r2SCAN+SOC run on GaInO3 (R-3), electron transport finished: Seebeck coefficient at 300 K (doping 1e+18 per cm³) = -298 μV/K, Seebeck coefficient at 300 K (doping 1e+19 per cm³) = -124 μV/K, Seebeck coefficient at 300 K (doping 1e+20 per cm³) = -32 μV/K
HSE06+SOC run on Ag2SnTe2S (Cmc21), holes finished: Seebeck coefficient at 300 K (doping 1e+18 per cm³) = 593 μV/K, Seebeck coefficient at 300 K (doping 1e+19 per cm³) = 395 μV/K, Seebeck coefficient at 300 K (doping 1e+20 per cm³) = 199 μV/K, Seebeck coefficient at 300 K (doping 1e+21 per cm³) = 38 μV/K